According to r2SCAN+rVV10, Zn2TiO4 [Fd-3m] has a volume of the conventional unit cell of 595.4 Å³, a number of formula units Z of 8 and a volume per atom of 10.63 Å³.

According to PBE, AlInGe [P63/mmc, #194] (remark: doubtful: it relaxed to a cell whose proportions differ from the given one's by over 8%) has a conventional cell volume of 145.9 Å³, a number of atoms in the cell of 6 and a volume per atom of 24.31 Å³.

At the PBEsol level, CuSr2O3 [Immm, #71] shows a unit-cell volume of 171.3 Å³, a number of atoms in the cell of 12 and a volume per atom of 14.28 Å³.

At the PBEsol level, TaLiN2 [I-42d, #122] shows a volume of the unit cell (Z = 4) of 207.3 Å³ and a volume per atom of 12.96 Å³.

At the PBEsol level, Al2Ga2N3Sb [Pm, #6] shows a conventional cell volume (Z = 1) of 123.0 Å³.

According to PET-MAD-S 1.6 (machine-learned potential), Rb2NaGaI4 [P2/m] has a volume of the unit cell of 335.0 Å³, a number of atoms in the cell of 8 and a volume per atom of 41.88 Å³.

At the r²SCAN level, La2Zn4In3Al [P-4m2] shows a cell volume of 221.2 Å³, a number of formula units Z of 1 and a volume per atom of 22.12 Å³.

According to r2SCAN+U, VAl2Li2O5 [R3m, #160] has a volume of the conventional unit cell (hexagonal axes, Z = 3) of 255.3 Å³ and a volume per atom of 8.510 Å³.